S (sulfur) (C2/c), ε_biax = -1.5% in the (100) plane / HSE06+D3 / computed minimum direct band gap 3.417 eV / directional harmonic mean hole mass ⟨1/m_h*⟩⁻¹ 2.310 m₀ / strain energy per atom 0.302 meV atom⁻¹ / average in-plane normal stress (+ tensile, − compressive) -0.131 GPa
TlGaF6 (R-3), +3% biaxial (0001) strain at constant perpendicular cell length / WC / computed minimum direct band gap 2.812 eV
Be2Zn3Se5 (R3m) / DD-r2SCANH / computed minimum direct band gap 3.537 eV
Y2In2Se5S (Cm), -1.5% strain applied along the [001] axis / r2SCAN+D3(BJ) / computed minimum direct band gap 0.795 eV
Cs3F2Br (P-3m1), -4.5% biaxial strain in the (10-10) plane / HSE12+SOC / computed minimum direct band gap 5.848 eV
Mg2SeTe (P4/mmm) / r2SCAN / computed minimum direct band gap 1.546 eV
wurtzite zinc sulphide, uniaxial [11-20] strain of -2.4%, laterally clamped / DD-RSH-CAM / computed minimum direct band gap 4.027 eV [experimental value: unstrained ZnS (2H, P63mc): band gap = 3.91 eV (2 K, gap at Gamma)]
Mg3SnSeTe3 (R3m) / PBEsol / computed minimum direct band gap 0.998 eV
BaSnF6 (barium hexafluorostannate) (R-3m), uniaxial [11-20] strain of +2%, laterally clamped / PBEsol+D3 / computed minimum direct band gap 4.516 eV
Re2S3Se (P-1), two-dimensional (2D) nanosheet, layer number N = 1 / N12-SX / computed minimum direct band gap 1.894 eV
Pb2AlBiO6 (Fm-3m) / LDA / computed minimum direct band gap 0.255 eV
Be4IrIn (F-43m), fixed Be4IrAl cell / CAM-B3LYP / computed minimum direct band gap 3.715 eV
Ba2AlNbO6 (barium aluminum niobate) (Fm-3m) / DD-r2SCANH / computed minimum direct band gap 5.280 eV
SrCaSi (F-43m) / HSE12s / computed minimum direct band gap 0.835 eV
F (I4/m), at 8 GPa / HSE06+D3(BJ) / computed minimum direct band gap 5.886 eV
BeCd4Se3Te2 (Imm2), fixed BeZn4Se3Te2 cell / HSE06 / computed minimum direct band gap 1.909 eV
Ga3P2As (P3m1), ε_biax = -1.5% in the (0001) plane / HSE06 / computed minimum direct band gap 2.298 eV
Li2ZnSiSe4 (I-4) / r2SCAN50 / computed minimum direct band gap 6.139 eV
Sc5C3N (P63mc) / HSEsol / computed minimum direct band gap 0.585 eV
Fr2CdH4 (I4/mmm) / r2SCAN+D3(BJ) / computed minimum direct band gap 2.208 eV
Cu2Sc2SeSTe2 (C2) / HSE06 / computed minimum direct band gap 1.006 eV / directional harmonic mean hole mass ⟨1/m_h*⟩⁻¹ 0.315 m₀
half-Heusler ScNiBi / HSE06 / computed minimum direct band gap 1.321 eV
MgSe (magnesium selenide) (P42/mnm) / HSE06 / computed minimum direct band gap 3.634 eV [experimental value: MgSe (zinc blende, F-43m): band gap = 4.05 eV (300 K)]
Sr3Sc2O5Te (P4/mmm) / PBEsol / computed minimum direct band gap 2.447 eV